DFT results

r2SCAN+rVV10 run on RbAuBr2 [R-3m, no. 166] finished: VB1–VB2 splitting = 0.00 eV
r²SCAN run on Nb2Ir2InSb [I-42d, no. 122] finished: VB1–VB2 splitting = 0.00 eV
r²SCAN run on BiTeO4 [Cc, no. 9] finished: VB1–VB2 splitting = 0.06 eV
r²SCAN run on MgNbRuIn [F-43m, no. 216] finished: VB1–VB2 splitting = 0.00 eV
r2SCAN+rVV10 run on K3VS4 [Pnma, no. 62] finished: VB1–VB2 splitting = 0.05 eV
r2SCAN+rVV10 run on SrCd3Br8 [R-3m, no. 166] finished: VB1–VB2 splitting = 0.00 eV
r²SCAN run on dolomite-type MgSn(BO3)2 finished: VB1–VB2 splitting = 0.00 eV
r2SCAN+rVV10 run on C14H10BrN3 [Cc] finished: VB1–VB2 splitting = 0.00 eV